Task: estimate the r2SCAN result for tetragonal FeIr3 in P4/mmm (+3.6% biaxial strain in the (110) plane, other dimensions held).
Answer: magnetic moment per atom 0.00 μ_B/atom

Task: estimate the r2SCAN+SOC result for SrTi4N6 in Cmcm.
Answer: hole-band spin splitting 0.00 meV, linear-in-k valence-band spin-splitting parameter 0.00 eV Å, spin-splitting energy ΔE (CB) 0.00 meV and linear spin-splitting coefficient of the conduction band 0.00 eV Å